Computed values

Compound, Space group, Method, Result
MgZnHg₆SeSTe₆, No. 160, PET-OMat-S+D3(BJ) (machine-learned potential), cell volume (hexagonal axes) 1524 Å³; number of formula units Z 3; volume per atom 31.76 Å³
Mg₄SnSiO₈, No. 216, PBEsol, unit cell volume 583.3 Å³; number of formula units Z 4; volume per atom 10.42 Å³
Mg₄ZnO₅, No. 12, r2SCAN, unit cell volume 186.8 Å³; number of formula units Z 2; volume per atom 9.340 Å³
TiIrCu₄, No. 216, HSE12, unit-cell volume (24 atoms) 301.6 Å³
La₂Se₃, No. 167, rMS-RPBEl, "cell volume (hexagonal axes, Z = 6) 1024 Å³"
Zr₄HfGa, No. 123, r2SCAN, conventional cell volume 130.5 Å³; number of atoms in the cell 6
VTa, No. 164, rSCAN, unit-cell volume 64.71 Å³; number of formula units Z 2
Sc₃GaO, No. 47, MACE-MPA-0 (machine-learned potential), unit cell volume (Z = 1) 85.55 Å³